DFT results

We ran PBEsol on BaLa2Zn3 [P4/mmm] and found that its average volume per atom is 27.0 A^3/atom.

We ran PBEsol on HfZr2Rh3 [Immm] and found that its average volume per atom is 17.5 A^3/atom.